LaBiOS2 (P4/nmm); HSE06 with spin-orbit coupling; E_g,dir − E_g (HSE06+SOC) 0.00 eV; decrease in the HSE06 bandgap on including SOC 0.58 eV
Zn5Se4I2 (P-4m2); HSE06 with spin-orbit coupling; E_g,dir − E_g (HSE06+SOC) 0.00 eV; decrease in the HSE06 bandgap on including SOC 0.23 eV
Bi2AgSe3Cl (P21/m); HSE06 with spin-orbit coupling; E_g,dir − E_g (HSE06+SOC) 0.23 eV; decrease in the HSE06 bandgap on including SOC 0.28 eV
Al2ZnSiP4 (Pmc21); HSE06 with spin-orbit coupling; E_g,dir − E_g (HSE06+SOC) 0.07 eV; decrease in the HSE06 bandgap on including SOC 0.01 eV
WMgO3 (P-1); HSE06 with spin-orbit coupling; E_g,dir − E_g (HSE06+SOC) 0.07 eV; decrease in the HSE06 bandgap on including SOC -0.04 eV
CuAu-type GaCuTe2; HSE06 with spin-orbit coupling; E_g,dir − E_g (HSE06+SOC) 0.09 eV; decrease in the HSE06 bandgap on including SOC 0.24 eV
GaCuSi2As4 (I-4); HSE06 with spin-orbit coupling; E_g,dir − E_g (HSE06+SOC) 0.23 eV; decrease in the HSE06 bandgap on including SOC 0.06 eV
rock-salt SrTe; HSE06 with spin-orbit coupling; E_g,dir − E_g (HSE06+SOC) 0.85 eV; decrease in the HSE06 bandgap on including SOC 0.30 eV
Cs2PdSb2 (Cmcm); HSE06 with spin-orbit coupling; E_g,dir − E_g (HSE06+SOC) 0.17 eV; decrease in the HSE06 bandgap on including SOC 0.02 eV
MnThNaH6 (F-43m); HSE06 with spin-orbit coupling; E_g,dir − E_g (HSE06+SOC) 0.09 eV; decrease in the HSE06 bandgap on including SOC 0.01 eV